DFT results

compound	symmetry	system	method	chemical shift of the core level [eV]	initial-state core-level shift [eV]	core-hole screening contribution to the binding energy shift [eV]
Np2C3	I-43d	Np 4f core level, reference: NpN without moments, in space group 225	DFT-r2SCAN	-1.35	-1.74	0.39